Q: What does r2SCAN give for RbBrCl2 in P6_222?
A: The cell volume (12 atoms) is 737.5 Å³.